1. Sc2HfRh3Ge3 (Amm2): r2SCAN reflectance at 450 nm 48 %, reflectance at 550 nm 45 %, reflectance at 633 nm 47 %, reflectance at 650 nm 47 %
2. Al1 Mg4 Sr5 (P4/mmm, No. 123): r2SCAN reflectance at 450 nm 58 %, reflectance at 550 nm 63 %, reflectance at 633 nm 54 %, reflectance at 650 nm 53 %
3. Pd3 Rh1 Zn4 (Pmmm, No. 47): r2SCAN reflectance at 450 nm 50 %, reflectance at 550 nm 52 %, reflectance at 633 nm 58 %, reflectance at 650 nm 59 %
4. Cd1 Eu1 Sn1 (P63mc, No. 186): r2SCAN reflectance at 450 nm 57 %, reflectance at 550 nm 62 %, reflectance at 633 nm 56 %, reflectance at 650 nm 55 %
5. SrTl (Pm-3m): r2SCAN reflectance at 450 nm 59 %, reflectance at 550 nm 49 %, reflectance at 633 nm 74 %, reflectance at 650 nm 75 %
6. Al2 Cu1 V1 (P4/mmm, No. 123): r2SCAN reflectance at 450 nm 48 %, reflectance at 550 nm 47 %, reflectance at 633 nm 48 %, reflectance at 650 nm 48 %
7. Au5Zn2Ga2 (C2/m): r2SCAN reflectance at 450 nm 68 %, reflectance at 550 nm 69 %, reflectance at 633 nm 70 %, reflectance at 650 nm 70 %
8. In2 Si4 Sr3 (C2/m, No. 12): r2SCAN reflectance at 450 nm 51 %, reflectance at 550 nm 48 %, reflectance at 633 nm 47 %, reflectance at 650 nm 47 %
9. Au1 Cu1 In1 Mg1 (F-43m, No. 216): r2SCAN reflectance at 450 nm 79 %, reflectance at 550 nm 73 %, reflectance at 633 nm 69 %, reflectance at 650 nm 69 %
10. Ga3 Ir2 Ru1 (Cmmm, No. 65): r2SCAN reflectance at 450 nm 43 %, reflectance at 550 nm 43 %, reflectance at 633 nm 44 %, reflectance at 650 nm 44 %
11. I6 Mn1 Rb2 (Fm-3m, No. 225): r2SCAN+U+rVV10 reflectance at 450 nm 11 %, reflectance at 550 nm 8 %, reflectance at 633 nm 6 %, reflectance at 650 nm 5 %
12. ordered VW0.25Mo0.75 (Pmmm, No. 47): r2SCAN reflectance at 450 nm 56 %, reflectance at 550 nm 59 %, reflectance at 633 nm 59 %, reflectance at 650 nm 59 %
13. Pt2 Si2 Sm1 (P4/nmm, No. 129): r2SCAN reflectance at 450 nm 36 %, reflectance at 550 nm 43 %, reflectance at 633 nm 46 %, reflectance at 650 nm 48 %
14. ordered In2.5Ga0.5Sn (Pbam, No. 55): r2SCAN reflectance at 450 nm 90 %, reflectance at 550 nm 89 %, reflectance at 633 nm 88 %, reflectance at 650 nm 89 %
15. Cu1 Ni3 (P-6m2, No. 187): r2SCAN reflectance at 450 nm 65 %, reflectance at 550 nm 69 %, reflectance at 633 nm 72 %, reflectance at 650 nm 72 %
16. Ba2Pd4PtSn3 (P-4m2): r2SCAN reflectance at 450 nm 43 %, reflectance at 550 nm 54 %, reflectance at 633 nm 55 %, reflectance at 650 nm 56 %